- PuWC2 (Pnma): r2SCAN elastic constant C44 137 GPa, elastic constant C55 164 GPa, elastic constant C66 142 GPa
- CrCuAl (P4/nmm): r2SCAN elastic constant C11 175 GPa, elastic constant C12 77.3 GPa, elastic constant C13 72.3 GPa, elastic constant C33 186 GPa, elastic constant C44 111 GPa, elastic constant C66 128 GPa
- ZrNbTi2N4 (Pmm2): PET-OMat-S (machine-learned potential) (remark: without LO-TO splitting) maximum zone-center phonon frequency (no LO-TO splitting) 647 cm⁻¹
- HfTi2P (Cmcm): r2SCAN N(EF) 0.71 per eV per atom
- SrIrCuAl5 (Imm2): r2SCAN elastic constant C44 50.0 GPa, elastic constant C55 55.3 GPa, elastic constant C66 72.4 GPa
- Na2ScSbS4 (Imma): HSE06 computed Eg^dir 2.30 eV, bandgap calculated with spin–orbit coupling (SOC) 1.88 eV, computed minimum direct band gap with spin-orbit coupling 2.29 eV
- ScPtZn2 (Fm-3m): HSE06 computed band gap 0.00 eV
- Li2TaNbO6 (R3): r²SCAN shifted to the HSE06 gap refractive index perpendicular to the c axis at 589 nm 2.21, RI at 589 nm (along c) 2.15
- CrAl2 (P6/mmm): PBEsol lowest zone-centre optic mode frequency (negative when imaginary) -126.4 cm⁻¹
- ordered AgAlS1.5Te0.5 (C2), +0.8% uniaxial strain along [001]: r2SCAN conduction-band effective mass 0.23 m0
- YbAgSb (Pnma): r2SCAN modulus of rigidity 26.9 GPa, tensile modulus 70.4 GPa, Poisson's ratio ν 0.31, ρ 9.17 g/cm³, modulus of hydrostatic compression 60.4 GPa, Ranganathan–Ostoja-Starzewski anisotropy index 0.21
- Ba2PdAu2(010) surface (Cmcm): r2SCAN work function φ 1.91 eV